At the r²SCAN level, tetragonal SrMg2H6 (P4/mmm) shows an enthalpy of formation of -0.41 eV per atom.
At the r²SCAN level, rhombohedral PtAg4 (R-3m) shows an enthalpy of formation of -0.03 eV per atom.